When Lu2Ge2O5 (space group P-3m1, trigonal) is calculated with rev-vdW-DF2, the unit-cell volume (9 atoms) is 128.6 Å³.
We ran EAM (force field) on AlMo (space group I41/amd) and found that its volume of the conventional unit cell (8 atoms) is 136.7 Å³.
When PbPd7 (space group Fm-3m, cubic) is calculated with HSE06, the volume of the unit cell is 506.4 Å³ and the number of formula units Z is 4.
When P2O5 (space group P63/mmc, hexagonal) is calculated with PET-MAD-S 1.6+D3(BJ) (machine-learned potential), the unit cell volume (14 atoms) is 205.1 Å³.
We ran MACE-MPA-0 (machine-learned potential) on GeC5Si2 (space group Cm, monoclinic) and found that its unit cell volume (Z = 2) is 155.1 Å³.
When CuMg2F8 (space group C2/m, monoclinic) is calculated with PBEsol, the volume of the conventional unit cell (22 atoms) is 243.0 Å³.
When HfGa2-type Al2Ti is calculated with EAM (force field), the unit cell volume is 398.5 Å³ and the number of atoms in the cell is 24.
When RuIrCaGe2 (space group I-4m2, tetragonal) is calculated with PBEsol, the conventional cell volume is 177.1 Å³ and the number of formula units Z is 2.
When Ag2LaSrAs2 (space group P-3m1, trigonal) is calculated with PET-OMat-S (machine-learned potential), the volume of the unit cell (6 atoms) is 149.3 Å³.
When inverse perovskite PbBa3O is calculated with PBEsol, the volume of the unit cell is 162.1 Å³, the number of atoms in the cell is 5 and the volume per atom is 32.41 Å³.
When NiRhSi4 (space group R-3m, rhombohedral) is calculated with PET-OMat-S (machine-learned potential), the volume of the unit cell (hexagonal axes, 18 atoms) is 257.5 Å³ and the volume per atom is 14.31 Å³.
When TiHfSi2 (space group Pmc21, orthorhombic) is calculated with PBEsol, the volume of the unit cell is 126.1 Å³ and the number of formula units Z is 2.